Computed values

Mg3Ir2PtIn3 [P-62m] / LDA / unit-cell volume 153.2 Å³ / number of atoms in the cell 9
WMoS6 [P4mm] / PET-OMAD-S (machine-learned potential) / cell volume 226.9 Å³ / number of formula units Z 1
Y3Sc2GaN6 [P2/m] / MACE-MPA-0+D3(BJ) (machine-learned potential) / volume of the unit cell 154.3 Å³ / number of atoms in the cell 12 / volume per atom 12.86 Å³
Cs3SrSiS4Br [P2_1/c] / r2SCAN / cell volume 1366 Å³ / number of formula units Z 4 / volume per atom 34.15 Å³
Sn4Se3S3 [P2/m] / r2SCAN+rVV10 / unit cell volume 245.7 Å³ / number of formula units Z 1
Pt2AlGa [P4/mmm] / PBEsol / cell volume V 57.96 Å³ / number of formula units Z 1
SnMoTe4 [P-6m2] / rVV10 / unit cell volume 177.2 Å³ / number of atoms in the cell 6
GeAs2Te4 [R-3m] / r2SCAN+rVV10 / cell volume V (hexagonal axes) 583.7 Å³ / number of atoms in the cell 21
Co2Nb4O13 [C2/m] / r2SCAN+U / cell volume V 478.0 Å³ / number of atoms in the cell 38 / volume per atom 12.58 Å³
MgCdZn2O4 [Amm2] / PBEsol / unit cell volume 214.4 Å³ / number of atoms in the cell 16
Sr2AlVO6 [Fm-3m] / OFR2 / unit cell volume 435.8 Å³ / number of atoms in the cell 40
Sc2GaAl [Amm2] / r2SCAN / conventional cell volume 158.2 Å³ / number of formula units Z 2
SrSi4O9 [Ama2] / HSE06 / cell volume V (Z = 4) 804.2 Å³ / volume per atom 14.36 Å³
beta-BaZn2As2 / PBE / volume of the conventional unit cell (10 atoms) 234.6 Å³
KBiHf2O6 [Amm2] / PBE / unit cell volume (20 atoms) 288.0 Å³
(CH4)3(S6) [R3] / r2SCAN+rVV10 / conventional cell volume (hexagonal axes, Z = 3) 844.2 Å³ / volume per atom 13.40 Å³